Simulation summary

According to r2SCAN, Tl2RuF6 (C2/m) has a Curie-Weiss temperature θCW of -2.8 K.
According to r2SCAN+U, VP₄O₁₂ (C2/m, no. 12) has a Curie-Weiss temperature θCW of -2.3 K.
According to r2SCAN+U, Ra₂Ni(OH)₆ (P2₁/c, no. 14) has a Curie-Weiss temperature θCW of -9.5 K.
At the r2SCAN+rVV10 level, orthorhombic IrF₆ shows a Curie-Weiss temperature θCW of -38 K. Experimentally, IrF6 (phase not stated) has a Curie-Weiss temperature of -30 K (magnetic susceptibility).
At the r2SCAN level, MnMo₂S₄ (C2/m, no. 12) shows a Curie-Weiss temperature θCW of -293 K.
At the r2SCAN level, CsGdCoO₃ (Cmcm, no. 63) shows a Curie-Weiss temperature θCW of -124 K.
According to r2SCAN+U+rVV10, Rb₃V₂Br₉ (P6₃/mmc, no. 194) has a Curie-Weiss temperature θCW of 3.7 K.
According to r2SCAN, ZrFe₂SiP (I4mm, no. 107) has a Curie-Weiss temperature θCW of -303 K.
According to r2SCAN, CaY₂Sc (P4/mmm, no. 123) has a Curie-Weiss temperature θCW of -297 K, a spin wave (SW) bandwidth WSW of 561 meV and a spin-wave velocity vsw (maximum) of 150 km/s.
According to r2SCAN, Sr2BiFeO6 (P21/c) has a Curie-Weiss temperature θCW of -462 K.
According to r2SCAN+U, NiFe₂(PO₄)₂ (P2₁, no. 4) has a Curie-Weiss temperature θCW of -34 K.
According to r2SCAN+U, FeTiWO₆ (P4₂nm, no. 102) has a Curie-Weiss temperature θCW of -5.0 K.
At the r2SCAN level, LuFe2O4 (C2/m) shows a Curie-Weiss temperature θCW of -52 K.
According to r2SCAN, Ti₂NiZn₃ (P6/mmm, no. 191) has a Curie-Weiss temperature θCW of 122 K.
According to r2SCAN+U+rVV10, KNaFeCl₄ (P2₁, no. 4) has a Curie-Weiss temperature θCW of -11 K.
At the r2SCAN+U level, NiPt(BO₃)₂ (R3̄, no. 148) shows a Curie-Weiss temperature θCW of 1.6 K.